First-principles data

- ZnP3O9 (Cc): r²SCAN isochoric heat capacity (50 K) 39 J/(mol K), isochoric heat capacity (100 K) 91 J/(mol K), isochoric heat capacity (200 K) 166 J/(mol K), isochoric heat capacity (298 K) 212 J/(mol K), isochoric heat capacity (600 K) 278 J/(mol K), isochoric heat capacity (1000 K) 306 J/(mol K)
- HfZr2Co4As4 (Pm): r²SCAN energy above hull 81 meV/atom, cohesive energy 5.04 eV/atom, states at Fermi level 0.37 per eV per atom, unenhanced Sommerfeld coefficient 9.7 mJ/(mol K²), density 8.50 g/cm³, formation energy with spin-orbit coupling -0.666 eV/atom
- NaInO2 (R-3m): PBEsol entropy at 298.15 K 88.12 J/(mol K)
- SrRu2BGe2 (P4/mmm): PBEsol+DMFT electronic heat capacity coefficient γ 5.934 mJ/(mol K²)
- Mg3MnRh4 (Pmmm): r²SCAN energy above hull 2 meV/atom, cohesive energy 4.24 eV/atom, states at Fermi level 0.50 per eV per atom, unenhanced Sommerfeld coefficient 9.52 mJ/(mol K²), density 7.74 g/cm³
- Y4CO2N (I4/mmm): r²SCAN energy above hull 28 meV/atom, cohesive energy 6.60 eV/atom, states at Fermi level 0.17 per eV per atom, unenhanced Sommerfeld coefficient 3.28 mJ/(mol K²), density 5.85 g/cm³
- BaAgPdF6 (P1): r²SCAN isochoric heat capacity (50 K) 63.9 J/(mol K), isochoric heat capacity (100 K) 121.5 J/(mol K), isochoric heat capacity (200 K) 179.1 J/(mol K), isochoric heat capacity (298 K) 199.8 J/(mol K), isochoric heat capacity (600 K) 217.8 J/(mol K), isochoric heat capacity (1000 K) 222.3 J/(mol K)
- Cu6Sn5:Pd,Al (4 Pd_Cu per 12 Cu sites, 5 Al_Sn per 10 Sn sites): r²SCAN (remark: it fails the test of stability) volume change on forming from the elements -0.702 %, heat of formation -0.274 eV/atom, energy above competing phases 0.12 eV/atom